First-principles data

At the r²SCAN level, the (001) surface of EuGa (C2/m) (ending in Eu over Eu and 2 Ga) shows an outward displacement of the outermost Eu atoms relative to the slab centre of -0.02 Å.
According to r²SCAN, the (110) surface plane of Heusler GeMnPd2 (Fm-3m, No. 225) (terminated by GeMnPd2 over GeMnPd2) has an outward displacement of the outermost Pd atoms relative to the slab centre of -0.12 Å, an outward displacement of the outermost Mn atoms relative to the slab centre of 0.10 Å and an outward displacement of the outermost Ge atoms relative to the slab centre of 0.00 Å.
According to r²SCAN, the (001) surface plane of CuSe2Y (C2/m, No. 12) (terminated by Se over Y) has an outward displacement of the outermost Se atoms relative to the slab centre of 0.01 Å.
According to r²SCAN+rVV10, the (101) surface plane of BiCLa3 (Pnma, No. 62) (terminated by La over Bi) has an outward displacement of the outermost La atoms relative to the slab centre of -0.06 Å.
At the r²SCAN level, the (010) surface plane of calcium pyrotantalate (C2/m, No. 12) (terminated by Ca over 2 O) shows an outward displacement of the outermost Ca atoms relative to the slab centre of -0.20 Å.
According to r²SCAN, the (2-1-14) surface of V6C5 (P3112) (ending in V6C5 over V6C5) has an outward displacement of the outermost C atoms relative to the slab centre of 0.08 Å.
According to r²SCAN, the (100) surface plane of AsFMgSr (P4/nmm, No. 129) (terminated by AsFMgSr over AsFMgSr) has an outward displacement of the outermost Sr atoms relative to the slab centre of -0.35 Å, an outward displacement of the outermost Mg atoms relative to the slab centre of 0.08 Å, an outward displacement of the outermost As atoms relative to the slab centre of 0.01 Å and an outward displacement of the outermost F atoms relative to the slab centre of -0.21 Å.
According to r²SCAN, the (0001) surface of HoB2 (P6/mmm) (ending in half a plane of Ho over 2 B) has an outward displacement of the outermost Ho atoms relative to the slab centre of -0.19 Å.
According to r²SCAN, the (100) surface of C15 HfCo2 (Fd-3m) (ending in half a plane of Hf over 2 Co) has an outward displacement of the outermost Hf atoms relative to the slab centre of -0.31 Å.
At the r²SCAN+U level, the (11-20) surface of La2CoFeO6 (R-3) (ending in 2 O over O) shows an outward displacement of the outermost O atoms relative to the slab centre of -0.23 Å.
According to r²SCAN, the (013) surface plane of FLa5N4 (Immm, No. 71) (terminated by half a layer of F over La) has an outward displacement of the outermost F atoms relative to the slab centre of -0.28 Å.
According to r²SCAN+rVV10, the (011) surface plane of C16H12CdN10S2 (P-1, No. 2) (terminated by H over CH) has an outward displacement of the outermost H atoms relative to the slab centre of -0.88 Å.